Calculated properties

| Formula | Symmetry | System | Functional | Remark | Surface energy [J/m2] |
|---|---|---|---|---|---|
| Sn4S5 | I4/m | (001) surface | r2SCAN meta-GGA | - | 0.20 |
| LaRu2GeSi | I4mm | (100) surface, 8.5 Å film | HSE12 | doubtful: it includes the strain energy of another functional's geometry | 2.20 |
| SmSbS | P4/nmm | (101) surface | r2SCAN meta-GGA | - | 0.54 |
| Al2SiO5 | Pnnm | (110) surface, ending in 2 O over half a plane of Al2Si2O2 and O | r2SCAN meta-GGA | - | 0.87 |
| Ba$_3$O$_7$V$_2$ | I4/mmm | (112) surface, top layer BaO, then 2 O | r2SCAN+U | - | 0.85 |
| Cd$_{30}$S$_{16}$Se$_{16}$Sn | Cm | (11$\bar{1}$) surface | r2SCAN+rVV10 | - | 0.53 |
| HfPt$_7$ | I4/mmm | (100) surface, 5.9 Å slab | HSE06 hybrid DFT | doubtful: it includes the strain energy of another functional's geometry | 2.21 |
| Al$_2$Pd$_5$U | I4/mmm | (114) surface | r2SCAN meta-GGA | - | 1.47 |
| OTlZr$_3$ | Cmcm | (131) surface | r2SCAN meta-GGA | - | 1.52 |
| Au$_3$Mg$_2$O$_6$Ta | C2/m | (110) surface | r2SCAN meta-GGA | - | 1.05 |
| TaNi4Be | R3m | (0001) surface, no spin | r2SCAN meta-GGA | - | 2.64 |
| Au$_2$CaZn$_3$ | P6/mmm | (21$\bar{3}$0) surface | r2SCAN meta-GGA | - | 1.03 |
| GaIrMgTi | F$\bar{4}$3m | (110) surface, 6.6 Å slab | MACE-MPA-0+D3(BJ) (machine-learned potential) | - | 2.04 |
| Co$_{12}$Mn$_5$Y$_2$ | R$\bar{3}$m | (21$\bar{3}$1) surface | r2SCAN meta-GGA | - | 1.87 |
| BaCd$_{11}$ | I4$_1$/amd | (321) surface | r2SCAN meta-GGA | - | 0.71 |
| CoFe$_2$P$_3$Re$_2$W | Pnma | (101) surface | r2SCAN meta-GGA | - | 2.22 |
| Ti4SiN3 | P63/mmc | (10-11) surface | r2SCAN meta-GGA | - | 1.93 |
| Ba$_3$V$_2$O$_8$ (barium orthovanadate) | R$\bar{3}$m | (01$\bar{1}$5) surface | r2SCAN+rVV10 | - | 0.80 |
| Cd$_{15}$Sn$_2$Sr$_2$ | R$\bar{3}$m | (0001) surface | r2SCAN meta-GGA | - | 0.66 |
| NaGdO2 | I41/amd | (001) surface, ending in O over NaGd | r2SCAN meta-GGA | - | 0.79 |
| GeTi | Pnma | (100) surface, top layer Ti, then Ge | r2SCAN meta-GGA | - | 2.00 |
| Be$_2$Mn$_9$Nb$_6$Zr$_2$ | P$\bar{6}$m2 | (10$\bar{1}$3) surface | r2SCAN meta-GGA | - | 2.29 |
| BPt$_3$Zn | Cmcm | (021) surface | r2SCAN meta-GGA | perhaps lowered by a distortion | 1.48 |
| LaMg$_2$Ni$_9$ | R$\bar{3}$m | (02$\bar{2}$1) surface | r2SCAN meta-GGA | - | 1.77 |